Calculated properties

MAX-phase Zr2InN
functional: PBE
ρ: 7.33 g/cm³
energy above the convex hull of competing phases: -55 meV/atom
cohesive energy: 6.09 eV atom⁻¹
density of states at the Fermi level: 0.42 per eV per atom
experimental value: density 7.53 g/cm³ (theoretical density from lattice parameters)

Ca2 Cu1 Mg2 P3 (P-6m2, No. 187)
functional: r²SCAN+rVV10
ρ: 2.89 g/cm³
cohesive energy: 3.76 eV atom⁻¹